Computed values

compound, space group, system, functional, remark, result
alpha-alumina, -, O_i-H_i, HSE06, -, metastable (0/1+) thermodynamic transition level above the valence band edge 3.69 eV; metastable (0/1+) thermodynamic transition level below the conduction band edge 4.41 eV; metastable (1−/0) thermodynamic transition level above the valence band edge 3.37 eV; metastable (1−/0) thermodynamic transition level below the conduction band edge 4.74 eV; metastable (2−/1−) thermodynamic transition level above the valence band edge 7.89 eV; metastable (2−/1−) thermodynamic transition level below the conduction band edge 0.22 eV
wurtzite gallium nitride, -, F_i-Sc_Ga, HSE06, Sc_Ga–F_i can rearrange into a lower defect, metastable (1−/0) thermodynamic transition level above the valence band edge 0.51 eV; metastable (1−/0) thermodynamic transition level below the conduction band edge 2.69 eV
beta-Si3N4, P63/m, Al on Si's site next to Si on N's site, r2SCAN, Al_Si–Si_N(+4) may not be converged, metastable (3+/4+) thermodynamic transition level above the valence band edge -0.11 eV
C, Fd-3m, Be on C's site next to interstitial C, HSE06, -, metastable (2−/1−) thermodynamic transition level above the valence band edge 4.34 eV; metastable (2−/1−) thermodynamic transition level below the conduction band edge 0.96 eV
4H-SiC, P63mc, B on C's site next to interstitial O, r2SCAN, -, metastable (0/1+) thermodynamic transition level above the valence band edge 1.40 eV; metastable (1−/0) thermodynamic transition level above the valence band edge 1.45 eV
cassiterite (tin dioxide), -, Zn_Sn-N_O, HSE06, -, metastable (2−/1−) thermodynamic transition level above the valence band edge 2.09 eV; metastable (2−/1−) thermodynamic transition level below the conduction band edge 0.75 eV
monoclinic ZrO2, P21/c, interstitial H next to interstitial H, HSE06, -, metastable (1+/2+) thermodynamic transition level above the valence band edge 4.88 eV; metastable (1+/2+) thermodynamic transition level below the conduction band edge 0.32 eV; metastable (0/1+) thermodynamic transition level above the valence band edge 2.12 eV; metastable (0/1+) thermodynamic transition level below the conduction band edge 3.09 eV; metastable (2−/1−) thermodynamic transition level above the valence band edge 3.37 eV; metastable (2−/1−) thermodynamic transition level below the conduction band edge 1.84 eV
IGZO (InGaZnO4), P2/m, "V_Ga-N_O, an ordered alloy", r2SCAN, the host may rearrange around N_O–v_Ga(+4); N_O–v_Ga(+4) may not be converged, metastable (3+/4+) thermodynamic transition level above the valence band edge 0.50 eV